Crystal, Space group, Theory, Result
AgGa₂Te₃I, Cm, r2SCAN with spin–orbit coupling, valence-band spin-splitting energy 9 meV; α (VB spin splitting) 0.57 eV Å; conduction band spin-splitting energy 23 meV; spin-splitting strength α in the conduction band 0.74 eV Å
C₂₄H₂₈F₁₀N₂O₆, P1̄, r2SCAN with spin–orbit coupling, valence-band spin-splitting energy 0.00 meV; α (VB spin splitting) 0.00 eV Å; conduction band spin-splitting energy 0.00 meV; spin-splitting strength α in the conduction band 0.00 eV Å
Hf₂ON₂, P1, r2SCAN with spin–orbit coupling, valence-band spin-splitting energy 24 meV; conduction band spin-splitting energy 0.00 meV; spin-splitting strength α in the conduction band 0.07 eV Å
C₅H₁₁ClN₄O, P2₁, r2SCAN with spin–orbit coupling, valence-band spin-splitting energy 0.00 meV; conduction band spin-splitting energy 0.00 meV
LaBi₃O₄Br₄, Amm2, r2SCAN with spin–orbit coupling, valence-band spin-splitting energy 37 meV; α (VB spin splitting) 0.29 eV Å; conduction band spin-splitting energy 34 meV; spin-splitting strength α in the conduction band 0.66 eV Å
RbLaCdS₃, Cmcm, r2SCAN with spin–orbit coupling, valence-band spin-splitting energy 0.00 meV; α (VB spin splitting) 0.00 eV Å; conduction band spin-splitting energy 0.00 meV; spin-splitting strength α in the conduction band 0.00 eV Å
aramayoite (Ag₃BiSb₂S₆), -, r2SCAN with spin–orbit coupling, valence-band spin-splitting energy 0.00 meV; α (VB spin splitting) 0.00 eV Å; conduction band spin-splitting energy 0.00 meV; spin-splitting strength α in the conduction band 0.00 eV Å
monoclinic monobasic potassium phosphate, P2₁, r2SCAN with spin–orbit coupling, valence-band spin-splitting energy 0.00 meV; conduction band spin-splitting energy 0.00 meV
C8H6AgNO2, P21/c, r2SCAN with spin–orbit coupling, valence-band spin-splitting energy 0.00 meV; α (VB spin splitting) 0.00 eV Å; conduction band spin-splitting energy 0.00 meV; spin-splitting strength α in the conduction band 0.00 eV Å
RbKHgO, Imm2, r2SCAN with spin–orbit coupling, valence-band spin-splitting energy 40 meV; α (VB spin splitting) 0.60 eV Å; conduction band spin-splitting energy 84 meV
NaAgGa₂S₄, I4̄, r2SCAN with spin–orbit coupling, valence-band spin-splitting energy 22 meV; conduction band spin-splitting energy 0.00 meV
W₃MoSe₄S₄, P6̄m2, r2SCAN with spin–orbit coupling, valence-band spin-splitting energy 440 meV; conduction band spin-splitting energy 3 meV
Li₄NI, Pbcm, r2SCAN with spin–orbit coupling, valence-band spin-splitting energy 0.00 meV; α (VB spin splitting) 0.00 eV Å; conduction band spin-splitting energy 0.00 meV; spin-splitting strength α in the conduction band 0.00 eV Å
Ta3TeI4Br3, P3m1, r2SCAN with spin–orbit coupling, valence-band spin-splitting energy 10 meV; α (VB spin splitting) 0.14 eV Å; conduction band spin-splitting energy 25 meV
Mg₂(AsO₄)F, Cc, r2SCAN with spin–orbit coupling, valence-band spin-splitting energy 0.00 meV; conduction band spin-splitting energy 0.00 meV
C14H10O5, P-1, r2SCAN with spin–orbit coupling, valence-band spin-splitting energy 0.00 meV; α (VB spin splitting) 0.00 eV Å; conduction band spin-splitting energy 0.00 meV; spin-splitting strength α in the conduction band 0.00 eV Å
W₃Se₂S₄, P3m1, r2SCAN with spin–orbit coupling, valence-band spin-splitting energy 430 meV; conduction band spin-splitting energy 9 meV
FrLaZnSe3, Cmcm, r2SCAN with spin–orbit coupling, valence-band spin-splitting energy 0.00 meV; α (VB spin splitting) 0.00 eV Å; conduction band spin-splitting energy 0.00 meV; spin-splitting strength α in the conduction band 0.00 eV Å
Cs₂ThCl₆, P3̄m1, r2SCAN with spin–orbit coupling, valence-band spin-splitting energy 0.00 meV; α (VB spin splitting) 0.00 eV Å; conduction band spin-splitting energy 0.00 meV; spin-splitting strength α in the conduction band 0.00 eV Å
CaFeZn2H8, P-3, r2SCAN with spin–orbit coupling, valence-band spin-splitting energy 0.00 meV; α (VB spin splitting) 0.00 eV Å; conduction band spin-splitting energy 0.00 meV; spin-splitting strength α in the conduction band 0.00 eV Å
Ba₆Y₂Ga₄O₁₅, P2/c, r2SCAN with spin–orbit coupling, valence-band spin-splitting energy 0.00 meV; α (VB spin splitting) 0.00 eV Å; conduction band spin-splitting energy 0.00 meV; spin-splitting strength α in the conduction band 0.00 eV Å
C22H34O4, P-1, r2SCAN with spin–orbit coupling, valence-band spin-splitting energy 0.00 meV; α (VB spin splitting) 0.00 eV Å; conduction band spin-splitting energy 0.00 meV; spin-splitting strength α in the conduction band 0.00 eV Å
GaGe3Cl7, C2/m, r2SCAN with spin–orbit coupling, valence-band spin-splitting energy 0.00 meV; α (VB spin splitting) 0.00 eV Å; conduction band spin-splitting energy 0.00 meV; spin-splitting strength α in the conduction band 0.00 eV Å
C16H13N3O4S2, P-1, r2SCAN with spin–orbit coupling, valence-band spin-splitting energy 0.00 meV; α (VB spin splitting) 0.00 eV Å; conduction band spin-splitting energy 0.00 meV; spin-splitting strength α in the conduction band 0.00 eV Å